Calculated properties

tetragonal Ba$_5$LaRu$_2$Nb$_8$O$_{30}$ (P4/m, #83) (double counting: following, bands: pbesol, kelvin: 600) was studied in PBEsol+DMFT at 600 K, where its smaller of the magnetic-ion shares of the valence and conduction band edge states in DMFT, taken as 0 when no gap exists or a wide band sets it equals 0.00 %.

cubic Fe$_{13}$Ga$_3$ (Pm$\bar{3}$m, #221) (double counting: fixed, bands: r2scan, kelvin: 300) was studied in r2SCAN+DMFT at 300 K with a fixed double counting, where its smaller of the magnetic-ion shares of the valence and conduction band edge states in DMFT, taken as 0 when no gap exists or a wide band sets it equals 0.00 %.